First-principles data

* In2GaAl2N5 in #119: r2SCAN+D3(BJ) unit-cell volume (20 atoms) 247.8 Å³
* MoAs2 in #12: PET-MAD-S 1.6 (machine-learned potential) cell volume (Z = 4) 206.3 Å³
* TaW2 in Cmmm: PET-OMat-S (machine-learned potential) unit cell volume (12 atoms) 201.1 Å³
* (As4S5)(S8)3 in P1: r2SCAN+rVV10 volume of the unit cell (33 atoms) 907.5 Å³